Formula, Space group, System, Theory, Remark, Result
Hf4CuAl, P4/mmm, -, AM05, -, calculated band gap 0.00 eV
CuZn2GaTe4, #121, tin dopant on a tellurium site (SnTe), "r2SCAN, against HSE06's band edges", -, "defect's acceptor level, above the valence-band top 0.62 eV; defect's deepest level, from the nearer band edge 0.62 eV"
La2NiIr3As4, #115, -, r2SCAN, -, states at Fermi level with spin-orbit coupling 0.53 per eV per atom
Mg4AuSn2, Cmmm, -, r2SCAN, -, wavelength (dip in reflectance) 670 nm; reflectance (dip in reflectance) 58 %
BaZn3Al2, #63, -, r2SCAN, -, states at the Fermi level per eV per atom of its element (Ba 5d) 0.48; states at the Fermi level per eV per atom of its element (Zn 3d) 0.009; states at the Fermi level per eV per atom of its element (Al 3p) 0.20
Ag(NO3)2, #14, -, r2SCAN+rVV10, -, hole mass within layers 2.4 m_e; hole density of states mass 2.4 m_e; effective density of valence states at 300 K 9.1e+19 per cm³; distance to the next valence band of its spin 0.39 eV; distance to the valence top of the other spin 0.52 eV
KNpBr6, #12, -, r2SCAN+rVV10, -, energy above hull 61 meV/atom; cohesive energy 3.32 eV/atom; density 4.36 g/cm³; formation energy with spin-orbit coupling -1.488 eV/atom
BPSe4, I-4, -, r2SCAN, -, energy above hull 22 meV/atom; cohesive energy 3.42 eV/atom; density 4.27 g/cm³
ZrIn, #123, -, r2SCAN, -, bulk modulus 101 GPa
marcasite-type RuN2, -, at 9 GPa, PET-OMAD-S (machine-learned potential), -, lowest optical phonon at the zone centre (negative if imaginary) 182.2 cm⁻¹
zinc-blende ZnSe, -, zinc vacancy defect next to a nitrogen dopant on a selenium site (VZn–NSe), HSE06, the host may rearrange around N_Se–v_Zn(+1); N_Se–v_Zn can rearrange into a lower defect; shallow levels aren't counted, highest stable charge 1 e
LiHgBr3, #12, biaxially strained by -0.5% in the (001) plane, r2SCAN+D3(BJ), -, longest distance from Li to its first shell of neighbours 2.737 Å; strain normal to the (001) plane 0.345 %